Calculated properties

We ran EAM (force field) on CoFe8Ni3 (P2/m) and found that its volume of the conventional unit cell is 139.1 Å³, its number of atoms in the cell is 12 and its volume per atom is 11.59 Å³. We ran DFT-r2SCAN on CaPd3H2 (P4/mmm) and found that its volume of the conventional unit cell (6 atoms) is 72.96 Å³ and its volume per atom is 12.16 Å³. When C16H14Br2S2 (P1) is calculated with r2SCAN+rVV10, the volume of the conventional unit cell (68 atoms) is 750.7 Å³ and the volume per atom is 11.04 Å³. We ran DFT-r2SCAN on MgB2C (Amm2) and found that its volume of the conventional unit cell (16 atoms) is 151.8 Å³. When HfMnPt2 (I4/mmm) is calculated with SevenNet-l3i5 (machine-learned potential), the volume of the conventional unit cell (Z = 2) is 131.1 Å³. We ran DFT-PBEsol on Li2Mg2GeO5 (P21) and found that its volume of the conventional unit cell is 222.6 Å³ and its number of formula units Z is 2. When HoCdMnScO6 (R3) is calculated with r2SCAN+U, the volume of the conventional unit cell (hexagonal axes) is 344.4 Å³ and the number of formula units Z is 3. When LiCeF5 (I41/a) is calculated with r2SCAN+rVV10, the volume of the conventional unit cell (Z = 16) is 1391 Å³ and the volume per atom is 12.42 Å³. When SrSn3O4 (P-62c) is calculated with DFT-r2SCAN, the volume of the conventional unit cell is 290.9 Å³ and the number of formula units Z is 2. When Ca4CI4 (I4/mmm) is calculated with DFT (LDA), the volume of the conventional unit cell is 490.8 Å³ and the number of formula units Z is 2. When AuCu3-type ThSn3 is calculated with DFT-r2SCAN, the volume of the conventional unit cell (4 atoms) is 106.8 Å³. When half-Heusler TiNiSi is calculated with DFT-r2SCAN, the volume of the conventional unit cell is 170.3 Å³ and the number of atoms in the cell is 12. We ran DFT-r2SCAN on BaFe(CO3)2 (R-3) and found that its volume of the conventional unit cell (hexagonal axes) is 373.8 Å³, its number of formula units Z is 3 and its volume per atom is 12.46 Å³. We ran DFT-HSE06 on KBiZr2O6 (R3) and found that its volume of the conventional unit cell (hexagonal axes, Z = 3) is 430.6 Å³ and its volume per atom is 14.35 Å³. When SnSi3Ge4 (Amm2) is calculated with DFT-PBE, the volume of the conventional unit cell is 382.2 Å³ and the number of formula units Z is 2. When Pd2Cu2Ag3 (Cm) is calculated with DFT-PBEsol, the volume of the conventional unit cell (Z = 2) is 203.8 Å³ and the volume per atom is 14.56 Å³. When beryllium tungstate (P2/c) is calculated with DFT-r2SCAN, the volume of the conventional unit cell is 125.9 Å³, the number of formula units Z is 2 and the volume per atom is 10.49 Å³. We ran DFT-PBEsol on FeCr2Se4 (C2/m) and found that its volume of the conventional unit cell (14 atoms) is 235.8 Å³. When Cr3TaNb2C6 (P-6) is calculated with DFT (LDA), the volume of the conventional unit cell (Z = 1) is 125.5 Å³ and the volume per atom is 10.46 Å³. We ran DFT-r2SCAN on C3S (P-43m) and found that its volume of the conventional unit cell is 123.2 Å³ and its number of atoms in the cell is 9. We ran DFT-r2SCAN on Ti4CoRh (P4/mmm) and found that its volume of the conventional unit cell is 88.08 Å³ and its number of formula units Z is 1. When VTcCl5F (P1) is calculated with r2SCAN+U, the volume of the conventional unit cell is 188.5 Å³, the number of formula units Z is 1 and the volume per atom is 23.56 Å³. When Ba4Mg3NiF16 (Cm) is calculated with PBE+U, the volume of the conventional unit cell is 726.7 Å³ and the number of formula units Z is 2. We ran DFT-PBEsol on diamond (carbon) and found that its volume of the conventional unit cell (8 atoms) is 44.99 Å³.